DFT results

Q: What does r²SCAN give for LuRuGe in P$\bar{6}$2m?
A: The unit-cell volume (Z = 3) is 156.6 Å³.